DFT results

Task: estimate the r2SCAN result for Zr12AlSn3 (space group P4/mmm).
Answer: ε_1 at 633 nm -2.0 and Im(ε) at 633 nm 17

Task: estimate the HSE06 result for C₂₀H₂₀N₂NiO₁₀ (space group P1̄).
Answer: calculated min. direct gap 3.66 eV

Task: estimate the r2SCAN result for AuPb/amorphous hafnium silicate (remark: a learned potential made the glass).
Answer: work function of the separated electrode 3.811 eV and unrelaxed work of adhesion 0.257 J m-2

Q: What does optB86b-vdW give for SbICl6 (space group C2/m)?
A: The net spin moment is 0.0 μ_B/atom.

In the lab, RhLaO3 (Pnma) shows a band gap of 1.35 eV.
Task: estimate the HSE06 result for perovskite RhLaO₃.
Answer: calculated band gap E_g 2.2 eV

Q: What does r2SCAN give for MoNb₇ (110) (space group P4/mmm) (outermost layer MoNb7, subsurface MoNb7)?
A: The Δz of surface Nb (positive away from the slab center) is -0.08 Å and the Δz of surface Mo (positive away from the slab center) is -0.16 Å.

Task: estimate the r2SCAN+rVV10 result for CrMgKTe₃ (space group P2₁/m).
Answer: volume 31 A^3/atom

Q: What does HSE06 give for MgCaSr₂Cl₈ (space group Pmmm)?
A: The ρ_calc is 2.455 g/cc and the average nearest-neighbor distance ⟨d_NN⟩ is 2.678 Å.